DFT results

When NbOBr2 [P-1] (gap: HSE06, wavelength: 473, thickness: 500) is calculated with r2SCAN+D4 with independent particles and HSE06's gap, the IPA optical dielectric constant is 5.53.
When SnPH2I [Immm] is calculated with r2SCAN with independent particles and optB86b-vdW's gap, the IPA optical dielectric constant is 8.32 and the polarization anisotropy of the absorption onset is 0.20 eV.
When Si2P6O3F2 [P2] is calculated with r2SCAN+rVV10 with independent particles and HSE06's gap, the IPA optical dielectric constant is 5.63, the polarization anisotropy of the absorption onset is 1.90 eV, the maximum theoretical power conversion efficiency (PCE) of a solar absorber layer 500 nm thick is 33.3 % and the abs. coeff. (589 nm) is 4.81 per μm.
When Zn2InSi2As5 [C2221] is calculated with r2SCAN+rVV10 with independent particles and HSE06's gap, the IPA optical dielectric constant is 10.56, the polarization anisotropy of the absorption onset is 0.05 eV, the maximum theoretical power conversion efficiency (PCE) of a solar absorber layer 100 nm thick is 16.4 % and the abs. coeff. (589 nm) is 3.25 per μm.
We ran r2SCAN with independent particles and HSE06's gap on CaZnOSe [P63mc] and found that its IPA optical dielectric constant is 4.81, its Abbe coefficient is 17.7, its polarization anisotropy of the absorption onset is 0.53 eV and its abs. coeff. (589 nm) is 0.00 per μm.
When Zn4Al4Mo3O16 [P63mc] is calculated with r2SCAN with independent particles and HSE06's gap, the IPA optical dielectric constant is 4.97, the Abbe coefficient is 13.0, the polarization anisotropy of the absorption onset is 0.05 eV and the maximum theoretical power conversion efficiency (PCE) of a solar absorber layer 500 nm thick is 3.2 %.
When CsAu3S2 [P-3m1] is calculated with an independent-particle absorption spectrum (r2SCAN, shifted to HSE06's gap), the IPA optical dielectric constant is 5.37, the Abbe coefficient is 9.9, the polarization anisotropy of the absorption onset is 0.08 eV and the calculated optical absorption edge minus bandgap is 0.19 eV.
When Li2TiS3 [C2/m] is calculated with an independent-particle absorption spectrum (r2SCAN+D4, shifted to HSE06's gap), the IPA optical dielectric constant is 8.75, the independent-particle birefringence Δn in the long-wavelength limit is 0.327, the index of refraction n(λ → ∞) at the independent-particle level is 2.96 and the calculated optical absorption edge minus bandgap is 0.36 eV.
When Cs3OBr [P63/mmc] is calculated with r2SCAN+rVV10 with independent particles and HSE06's gap, the IPA optical dielectric constant is 3.25, the Abbe coefficient is 19.5, the polarization anisotropy of the absorption onset is 0.15 eV, the maximum theoretical power conversion efficiency (PCE) of a solar absorber layer 500 nm thick is 2.4 % and the abs. coeff. (589 nm) is 0.00 per μm.